First-principles data

Q: What does PET-OMAD-S (machine-learned potential) give for C2 Hf1 Mo1 (No. 164)?
A: The lowest optical phonon at the zone centre (negative if imaginary) is 115.1 cm⁻¹, the mean linear thermal expansion coefficient at 300 K is 8.718 10⁻⁶/K, the thermal expansion coefficient across the c axis at 300 K is 12.12 10⁻⁶/K, the thermal expansion coefficient along the c axis at 300 K is 1.907 10⁻⁶/K, the mean Grüneisen parameter at 300 K is 2.417 and the heat capacity at constant pressure at 300 K is 79.52 J/(mol K).